DFT results

Calculations on cubic antiperovskite K₃OI with r²SCAN yield a unit-cell volume of 148.5 Å³ and a number of formula units Z of 1.

With optB86b-vdW, we obtain for A15 triniobium aluminide (Pm3̄n, #223) a unit-cell volume (Z = 2) of 138.0 Å³ and a volume per atom of 17.25 Å³.

With PBEsol, we obtain for calcium zinc cadmium arsenide (Ca₂ZnCdAs₂) (P2/m, #10) a unit-cell volume of 283.9 Å³ and a number of formula units Z of 2.

Calculations on potassium neodymium telluride (KNdTe₂) (R3̄m, #166) with r²SCAN+rVV10 yield a unit-cell volume (hexagonal axes, Z = 3) of 442.8 Å³.

With r²SCAN, we obtain for GaO (Immm) a unit-cell volume (8 atoms) of 107.1 Å³ and a volume per atom of 13.38 Å³.

With PBE+D3, we obtain for β-beryllium iodide a unit-cell volume of 3089 Å³ and a number of formula units Z of 32.

With LDA, we obtain for Cu2ZnSiS2Se2 (Fmm2) a unit-cell volume of 597.2 Å³ and a number of formula units Z of 4.

Calculations on potassium calcium tantalum oxide (KCa₂Ta₃O₁₀) (Amm2, #38) with r²SCAN yield a unit-cell volume of 457.3 Å³ and a number of atoms in the cell of 32.

With r²SCAN, we obtain for Rb2TeI6 (Fm-3m) a unit-cell volume of 1630 Å³ and a number of atoms in the cell of 36.

With PBEsol+D3(BJ), we obtain for Cu2GaBTe2Se2 (C2) a unit-cell volume (Z = 2) of 332.2 Å³ and a volume per atom of 20.76 Å³.

With optB86b-vdW, we obtain for Y₂ZrO₂I₄ (P3m1, #156) a unit-cell volume (9 atoms) of 232.8 Å³ and a volume per atom of 25.87 Å³.

With r²SCAN, we obtain for Sr2CaSnTeSe3 (Pm) a unit-cell volume of 244.7 Å³ and a number of formula units Z of 1.

Calculations on Mg3AlGaO6 (R3m) with MACE-MPA-0 (machine-learned potential) yield a unit-cell volume (hexagonal axes) of 371.9 Å³, a number of atoms in the cell of 33 and a volume per atom of 11.27 Å³.

Calculations on intermetallic NbAl₅ (P6₃22, #182) with AM05 yield a unit-cell volume (Z = 2) of 191.5 Å³.

Calculations on Al5NAs2Bi2 (R3m) with HSE06 yield a unit-cell volume (hexagonal axes, Z = 3) of 704.2 Å³ and a volume per atom of 23.47 Å³.

Calculations on Mg₆S₄SeTe (P3m1, #156) with PBEsol yield a unit-cell volume of 296.1 Å³, a number of atoms in the cell of 12 and a volume per atom of 24.68 Å³.